Calculated properties

formula & symmetry & theory & result \\
\hline
intermetallic Hf$_{2}$Zn$_{2}$Sn & Cmmm & r2SCAN meta-GGA & Hf-5d N(E$_{F}$) per eV per Hf atom 0.81; Zn-3d N(E$_{F}$) per eV per Zn atom 0.018; Sn-5s N(E$_{F}$) per eV per Sn atom 0.023; Sn-5p N(E$_{F}$) per eV per Sn atom 0.11 \\
intermetallic Sr$_{2}$Mg$_{3}$Au$_{4}$Al & P$\bar{4}$m2 & r2SCAN meta-GGA & Sr-4d N(E$_{F}$) per eV per Sr atom 0.62; Au-5d N(E$_{F}$) per eV per Au atom 0.051; Al-3p N(E$_{F}$) per eV per Al atom 0.77 \\
Mg$_{2}$Cu$_{2}$Si (magnesium copper silicide) & C2/c & r2SCAN meta-GGA & Cu-3d N(E$_{F}$) per eV per Cu atom 0.066; Si-3p N(E$_{F}$) per eV per Si atom 0.32 \\
Ta$_{4}$ZnC$_{2}$As & P$\bar{6}$m2 & r2SCAN meta-GGA & Ta-5d N(E$_{F}$) per eV per Ta atom 0.56; Zn-3d N(E$_{F}$) per eV per Zn atom 0.018; C-2p N(E$_{F}$) per eV per C atom 0.066; As-4s N(E$_{F}$) per eV per As atom 0.031; As-4p N(E$_{F}$) per eV per As atom 0.081 \\
ZrPd$_{2}$P$_{2}$ (zirconium palladium phosphide) & P$\bar{3}$m1 & r2SCAN meta-GGA & Zr-4d N(E$_{F}$) per eV per Zr atom 0.60; Pd-4d N(E$_{F}$) per eV per Pd atom 0.59; P-3p N(E$_{F}$) per eV per P atom 0.59 \\
YCuAuSi$_{2}$ (yttrium copper gold silicide) & I$\bar{4}$m2 & r2SCAN meta-GGA & Y-4d N(E$_{F}$) per eV per Y atom 0.36; Cu-3d N(E$_{F}$) per eV per Cu atom 0.072; Au-5d N(E$_{F}$) per eV per Au atom 0.062; Si-3p N(E$_{F}$) per eV per Si atom 0.18 \\
Cl1 Ir1 La2 & R$\bar{3}$m & r²SCAN+rVV10 & La-5d N(E$_{F}$) per eV per La atom 0.43; La-4f N(E$_{F}$) per eV per La atom 0.047; Ir-5d N(E$_{F}$) per eV per Ir atom 0.048; Cl-3p N(E$_{F}$) per eV per Cl atom 0.016 \\
intermetallic Y$_{2}$Rh$_{5}$Zn$_{2}$Ga & P4/mbm & r2SCAN meta-GGA & Y-4d N(E$_{F}$) per eV per Y atom 0.39; Rh-4d N(E$_{F}$) per eV per Rh atom 0.58; Zn-3d N(E$_{F}$) per eV per Zn atom 0.016; Ga-4s N(E$_{F}$) per eV per Ga atom 0.044; Ga-4p N(E$_{F}$) per eV per Ga atom 0.43 \\
ScAl2Ge & I4/mmm & r2SCAN meta-GGA & Sc-3d N(E$_{F}$) per eV per Sc atom 0.45; Al-3p N(E$_{F}$) per eV per Al atom 0.17; Ge-4s N(E$_{F}$) per eV per Ge atom 0.019; Ge-4p N(E$_{F}$) per eV per Ge atom 0.15 \\
MnCr$_{2}$Te$_{4}$ (manganese chromium telluride) & Fd$\bar{3}$m & r²SCAN+rVV10 & Mn-3d N(E$_{F}$) per eV per Mn atom 0.013; Cr-3d N(E$_{F}$) per eV per Cr atom 0.10; Te-5s N(E$_{F}$) per eV per Te atom 0.008; Te-5p N(E$_{F}$) per eV per Te atom 0.057 \\
intermetallic PrTi$_{2}$Al$_{20}$ & Fd$\bar{3}$m & r2SCAN meta-GGA & Pr-5d N(E$_{F}$) per eV per Pr atom 0.39; Ti-3d N(E$_{F}$) per eV per Ti atom 0.55; Al-3p N(E$_{F}$) per eV per Al atom 0.19 \\
Sr2Ag3In & Cm & r2SCAN meta-GGA & Sr-4d N(E$_{F}$) per eV per Sr atom 0.64; Ag-4d N(E$_{F}$) per eV per Ag atom 0.044; In-5s N(E$_{F}$) per eV per In atom 0.042; In-5p N(E$_{F}$) per eV per In atom 1.44 \\